| formula | symmetry | theory | unit cell volume (36 atoms) [Å³] |
|---|---|---|---|
| InGa3Se5 | C2 | r2SCAN+rVV10 | 943.2 |